Mg2NH (space group R-3m) was studied in r2SCAN, where its conventional cell volume (hexagonal axes) equals 132.4 Å³ and its number of formula units Z equals 3.

CuGa3Bi2Te2 (space group P-4m2) was studied in PBEsol, where its conventional cell volume (8 atoms) equals 233.9 Å³.

Within MACE-MPA-0 (machine-learned potential), Pd2BiTe (space group P-6m2) is found to have a conventional cell volume of 90.79 Å³ and a number of atoms in the cell of 4.

Ba2Ca2Rh (space group C2/m) was studied in r2SCAN+rVV10, where its conventional cell volume (Z = 4) equals 844.2 Å³.

Within optPBE-vdW, hexagonal diamond Si (space group P63/mmc) is found to have a conventional cell volume (4 atoms) of 82.37 Å³.

LuCoSi (space group P4/nmm) was studied in PBEsol, where its conventional cell volume (Z = 2) equals 95.05 Å³ and its volume per atom equals 15.84 Å³.

Within vdW-DF2, fluorite-type nickel disilicide is found to have a conventional cell volume (12 atoms) of 174.5 Å³ and a volume per atom of 14.55 Å³.

Within r2SCAN, FeCo3Al2 (space group P-3m1) is found to have a conventional cell volume (6 atoms) of 67.86 Å³.

Within BEEF-vdW, V5PtC2 (space group Immm) is found to have a conventional cell volume of 186.2 Å³ and a number of formula units Z of 2.

Ga7P4As3 (space group R3m) was studied in vdW-DF-C09, where its conventional cell volume (hexagonal axes, 42 atoms) equals 915.7 Å³ and its volume per atom equals 21.80 Å³.

Within PET-MAD-S 1.6 (machine-learned potential), Cu2PdH2 (space group I4/mmm) is found to have a conventional cell volume of 86.94 Å³ and a number of formula units Z of 2.

Within LDA, InAl4Sb5 (space group I-4) is found to have a conventional cell volume of 586.4 Å³ and a number of atoms in the cell of 20.

cubic aluminum phosphide was studied in GFN1-xTB (tight binding), where its conventional cell volume equals 171.9 Å³ and its number of formula units Z equals 4.

LaPtAuGa2 (space group P4/nmm) was studied in PBEsol, where its conventional cell volume (Z = 2) equals 197.4 Å³.

Within r2SCAN+rVV10, KBr2Cl (space group C2/m) is found to have a conventional cell volume (Z = 4) of 541.8 Å³.

Within MACE-MPA-0 (machine-learned potential), SbInO3 (space group R3c) is found to have a conventional cell volume (hexagonal axes) of 480.7 Å³, a number of formula units Z of 6 and a volume per atom of 16.02 Å³.

Within rev-vdW-DF2, Hf2SnS6 (space group P-3m1) is found to have a conventional cell volume (Z = 1) of 200.9 Å³.

SrGa2As2 (space group R-3m) was studied in r2SCAN, where its conventional cell volume (hexagonal axes, 15 atoms) equals 366.3 Å³.

Within r2SCAN+rVV10, K3TiS4 (space group C2/m) is found to have a conventional cell volume of 945.3 Å³ and a number of atoms in the cell of 32.

Sr2YLaIr (space group P4/mmm) was studied in HSE06, where its conventional cell volume equals 195.0 Å³ and its number of formula units Z equals 1.

Within PET-MAD-S 1.6 (machine-learned potential), Cs2SiF6 (space group Fm-3m) is found to have a conventional cell volume (36 atoms) of 700.8 Å³ and a volume per atom of 19.47 Å³.

Within OFR2, SrCoSb (space group P63/mmc) is found to have a conventional cell volume of 146.7 Å³ and a number of atoms in the cell of 6.

titanium orthosilicate (space group P4122) was studied in SevenNet-0 (machine-learned potential), where its conventional cell volume equals 499.8 Å³ and its number of atoms in the cell equals 24.

MnPtSi2 (space group P21) was studied in MACE-MPA-0 (machine-learned potential), where its conventional cell volume equals 103.8 Å³, its number of atoms in the cell equals 8 and its volume per atom equals 12.97 Å³.

SrSn4 (space group Imma) was studied in r2SCAN, where its conventional cell volume (20 atoms) equals 580.4 Å³.

RhAu2Zn3 (space group P4/mmm) was studied in r2SCAN, where its conventional cell volume equals 89.04 Å³ and its number of formula units Z equals 1.

Within MACE-MPA-0 (machine-learned potential), RuCu8 (space group I4/mmm) is found to have a conventional cell volume of 221.6 Å³, a number of formula units Z of 2 and a volume per atom of 12.31 Å³.

CaCu2Al (space group R-3m) was studied in MACE-MPA-0 (machine-learned potential), where its conventional cell volume (hexagonal axes, Z = 3) equals 235.3 Å³ and its volume per atom equals 19.61 Å³.

Within r2SCAN+rVV10, Ba4P2O (space group Cmce) is found to have a conventional cell volume of 878.9 Å³, a number of atoms in the cell of 28 and a volume per atom of 31.39 Å³.

Within r2SCAN, PrCuIn (space group P-62m) is found to have a conventional cell volume of 205.6 Å³ and a number of atoms in the cell of 9.

Ru2AlB2 (space group I4/mmm) was studied in r2SCAN, where its conventional cell volume (10 atoms) equals 107.0 Å³.

SrLa2O4 (space group Fd-3m) was studied in r2SCAN, where its conventional cell volume equals 1099 Å³ and its number of atoms in the cell equals 56.